| Compound | Symmetry | System | Method | Remark | Result |
|---|---|---|---|---|---|
| Ga3CuAgNi3 | Pmm2, no. 25 | under 12 GPa pressure | DFT-LDA | - | average DOS within approximately ±0.2 eV of the Fermi level 0.454 states/eV per atom |
| Au2N2C2SO | Pm, no. 6 | - | DFT-LDA | - | CBM effective mass 0.81 m₀ |
| SnPt6Ta | P4/mmm, no. 123 | - | r2SCAN meta-GGA | - | formation energy -0.55 eV/atom |
| Al2PAs | P-4m2 | - | PET-OMAD-S+D3(BJ) (machine-learned potential) | - | volume per atom 21.1 A^3/atom |
| PdNi2Co3FeMn | P-1, no. 2 | - | PBEsol+DMFT | - | maximum long-time d-shell magnetic moment in the paramagnetic phase 3.486 μB; max. d-shell μ_inst 3.650 μB |
| Sr2BN2F | Pnma, no. 62 | antisite F on the N sublattice (FN), multiplicity 4, Wyckoff letter c, fractional position 0.32, 0.25, 0.73 | HSE06 hybrid DFT | further charges may be stable | transition level (2+/0) above Ev 0.89 eV; transition level (2+/0) below Ec 2.85 eV |
| Al4PdSi | P4/mmm, no. 123 | - | r2SCAN meta-GGA | - | lowest ω_opt(Γ) (< 0 if imaginary) 143.6 1/cm |
| amorphous O66.67Si33.33 | - | interstitial Au (Au(i)) | HSE06 hybrid DFT | this method failed its lab check; a learned potential made the glass; HSE06 spreads holes too much in silica; often metastable | SD of the (+2/+1) level above EV over sites 0.18 eV |
| β-In0.25Ga1.75O3/β-Al0.75In0.25GaO3, strained to β-Al0.75In0.25GaO3 (001) | - | - | a dielectric-dependent hybrid + spin-orbit coupling | this method failed a lab check: barrier for holes | valence band offset of β-In0.25Ga1.75O3 with respect to β-Al0.75In0.25GaO3 0.036 eV |
| CeLi2S3 | C2/m, no. 12 | - | r2SCAN meta-GGA | - | hull distance 18 meV atom⁻¹; cohesive energy (E_coh) 4.43 eV/atom; mass density 3.41 g/cm³ |
| RuCrSr2O6 | C2/m, no. 12 | - | r²SCAN+U | - | abs(CQ) for Cr 0.762 MHz; highest pure quadrupole resonance frequency of chromium 0.414 MHz; electric field gradient Vzz at Ru -0.22 ×10²¹ V/m²; Ru quadrupolar asymmetry parameter ηQ 0.62; abs(CQ) for Ru 2.44 MHz; highest pure quadrupole resonance frequency of ruthenium 0.687 MHz |
| Mg2ZnSn | Fm-3m | - | r2SCAN meta-GGA | - | formation energy -0.04 eV/atom |
| ZnTaNbN4 | Imma | - | mBEEF | - | volume per atom 11.9 A^3/atom |
| 2H-TaS2 | P6_3/mmc, no. 194 | (0001) plane strained biaxially by +3% | HSE06+D3(BJ) | - | lowest ω_opt(Γ) (< 0 if imaginary) 34.44 1/cm |
| BiPd2Y5 | I4/mcm, no. 140 | - | r2SCAN meta-GGA | - | electric field gradient Vzz at Pd 5.86 ×10²¹ V/m²; Pd quadrupolar asymmetry parameter ηQ 0.60; abs(CQ) for Pd 93.6 MHz; highest pure quadrupole resonance frequency of palladium 26.4 MHz; electric field gradient Vzz at Bi 2.80 ×10²¹ V/m²; Bi quadrupolar asymmetry parameter ηQ 0.00 |
| Hf3Ge2P | Immm, no. 71 | - | r2SCAN meta-GGA | - | interband imaginary permittivity ε″ at 0.5 eV 26; interband imaginary permittivity ε″ at 0.75 eV 18; interband imaginary permittivity ε″ at 1 eV 13; interband imaginary permittivity ε″ at 1.25 eV 13; interband imaginary permittivity ε″ at 1.5 eV 14; interband imaginary permittivity ε″ at 2 eV 17 |